Ti$_3$Al (I4/mmm)
functional: HISS
cell volume: 132.0 Å³
number of formula units Z: 2

MgBe$_3$Te$_4$ (P$\bar{4}$3m)
functional: DFT (PBEsol)
unit-cell volume: 197.7 Å³
number of formula units Z: 1
volume per atom: 24.71 Å³

Ti6Al2C (P-62m)
functional: HSE06 hybrid DFT
unit cell volume (9 atoms): 133.5 Å³

Cd$_4$TeSe$_3$ (P$\bar{4}$3m)
functional: r2SCAN meta-GGA
volume of the conventional unit cell: 243.4 Å³
number of formula units Z: 1

HfNiAl (P-62m)
functional: r2SCAN meta-GGA
volume of the conventional unit cell (9 atoms): 138.9 Å³

ZrSb (Cmcm)
functional: r2SCAN meta-GGA
cell volume: 570.7 Å³
number of formula units Z: 12
volume per atom: 23.78 Å³

HgCl2 (Pnma)
functional: MS2
volume of the conventional unit cell: 347.4 Å³
number of formula units Z: 4

GaAl$_2$As$_3$ (P3m1)
functional: HSE06 hybrid DFT
volume of the unit cell: 274.3 Å³
number of formula units Z: 2

KTiSn$_2$Cl$_8$ (P2/m)
functional: r2SCAN+U+rVV10
cell volume V (12 atoms): 341.4 Å³

scheelite-type HfSiO4 (I41/a)
functional: BLYP
volume of the unit cell: 245.0 Å³
number of atoms in the cell: 24

bcc Ar (Im-3m)
functional: PET-MAD-S 1.6+D3(BJ) (machine-learned potential)
unit cell volume: 79.31 Å³
number of atoms in the cell: 2
volume per atom: 39.65 Å³

Mg$_4$P$_2$BrCl (I$\bar{4}$)
functional: MACE-MPA-0 (machine-learned potential)
cell volume V: 424.7 Å³
number of atoms in the cell: 16
volume per atom: 26.55 Å³

MoSeTe (P6$_3$mc)
functional: rev-vdW-DF2
unit cell volume: 136.6 Å³
number of formula units Z: 2
volume per atom: 22.77 Å³

Na2Tl5In (I4/mmm)
functional: r2SCAN meta-GGA
unit cell volume (16 atoms): 440.5 Å³

BaZnSb$_2$ (P4/nmm)
functional: HSE12s
cell volume: 243.3 Å³
number of atoms in the cell: 8

TiNi$_4$Sn$_3$ (I4/mmm)
functional: DFT (PBEsol)
unit cell volume (16 atoms): 236.5 Å³